{"formula": "BaSrHf2O6", "sg": "Fm-3m", "xc": "r²SCAN", "volume of the conventional unit cell [Å³]": 571.2, "number of formula units Z": 4, "volume per atom [Å³]": 14.28}
{"formula": "MgFeGaO4", "sg": "P4122", "xc": "r2SCAN+U", "cell volume V [Å³]": 289.8, "number of atoms in the cell": 28}
{"formula": "Li7Hf14N18", "sg": "C2/m", "xc": "r²SCAN", "conventional cell volume (78 atoms) [Å³]": 844.7}
{"formula": "monoclinic Bi2Ge2Se7", "sg": "C2/m, No. 12", "xc": "WC", "conventional cell volume (22 atoms) [Å³]": 647.8, "volume per atom [Å³]": 29.45}
{"formula": "rhombohedral KO3Br", "sg": "R3m, No. 160", "xc": "r²SCAN", "unit cell volume (hexagonal axes) [Å³]": 253.7, "number of atoms in the cell": 15, "volume per atom [Å³]": 16.91}
{"formula": "BaGeOTeSe", "sg": "P212121", "xc": "HSE06+D3", "volume of the conventional unit cell [Å³]": 522.6, "number of formula units Z": 4}
{"formula": "tetragonal WP (tungsten phosphide)", "sg": "I41md, No. 109", "xc": "HSE", "unit cell volume (8 atoms) [Å³]": 114.3, "volume per atom [Å³]": 14.29}
{"formula": "tetragonal Mg2Au3Sn intermetallic", "sg": "P4/mmm, No. 123", "xc": "r²SCAN", "volume of the conventional unit cell [Å³]": 113.0, "number of atoms in the cell": 6}
{"formula": "orthorhombic MgPb2SSe2", "sg": "Immm, No. 71", "xc": "AM05", "cell volume [Å³]": 309.5, "number of atoms in the cell": 12}
{"formula": "tetragonal Mn2BeB2 (manganese beryllium boride)", "sg": "I41/amd, No. 141", "xc": "r²SCAN", "conventional cell volume [Å³]": 166.6, "number of atoms in the cell": 20, "volume per atom [Å³]": 8.330}
{"formula": "orthorhombic ZnCu2SiTe4", "sg": "Pmn21, No. 31", "xc": "r²SCAN", "volume of the conventional unit cell (Z = 2) [Å³]": 425.3, "volume per atom [Å³]": 26.58}
{"formula": "Hf2O", "sg": "P-3m1", "xc": "optB88-vdW", "unit-cell volume [Å³]": 46.45, "number of formula units Z": 1, "volume per atom [Å³]": 15.48}